DFT results

According to r2SCAN, CsRbCaBr2Cl2 [Cmcm] has a net moment per formula unit of 0.00 μB.
At the r2SCAN level, Cs3Pb2F7 [Pnma] shows a net moment per formula unit of 0.00 μB.
At the r²SCAN+rVV10 level, Nb3As4 [C2/m] shows a net moment per formula unit of 0.00 μB.
At the r²SCAN+rVV10 level, Zn2Si2AsP3 [C2] shows a net moment per formula unit of 0.00 μB.
At the r2SCAN level, V2Pt2S6TeSe [Cm] (remark: another spin order may be lower) shows a net moment per formula unit of 1.98 μB.
According to r2SCAN, Ni2HgCd [Fdd2] has a net moment per formula unit of 1.0 μB.
At the r2SCAN level, RbAg3Br4 [I-42m] shows a net moment per formula unit of 0.00 μB.
At the r²SCAN+U level, FrCuNiF6 [Imma] shows a net moment per formula unit of 0.00 μB.
According to r2SCAN, Zr3GeN2 [P63/mmc] has a net moment per formula unit of 0.00 μB.
According to r2SCAN, CaZnBeN2 [P3m1] has a net moment per formula unit of 0.00 μB.
At the r2SCAN level, Fe2Ru9Pd [P4/mmm] (remark: doubtful; another spin order may be lower) shows a net moment per formula unit of 0.66 μB.
At the r²SCAN+U+rVV10 level, Mn3In2F8 [C2/m] (remark: the magnetic order is undecided) shows a net moment per formula unit of 0.00 μB.
According to LDA, HfTi2VO8 [Imm2] (remark: another spin order may be lower) has a net moment per formula unit of 1.00 μB.
According to PBE, Fe2HfO4 [Fd-3m] (remark: another spin order may be lower) has a net moment per formula unit of 8.00 μB.
According to r²SCAN+rVV10, Ba2Sr3Sb3 [P63/mcm] has a net moment per formula unit of 0.90 μB.
According to r2SCAN, V2Si [Pnma] has a net moment per formula unit of 0.00 μB.